KAsO3 (P212121) was studied in r2SCAN, where its unit cell volume equals 351.4 Å³, its number of formula units Z equals 4 and its volume per atom equals 17.57 Å³. BaMg2PdPt (I4mm) was studied in LDA, where its unit cell volume (10 atoms) equals 216.1 Å³. Within r2SCAN, LiBa4B3N6 (Im-3m) is found to have a unit cell volume (28 atoms) of 485.2 Å³. Within r2SCAN, Fr6Se2IBr (P-6m2) is found to have a unit cell volume of 594.0 Å³ and a number of formula units Z of 1.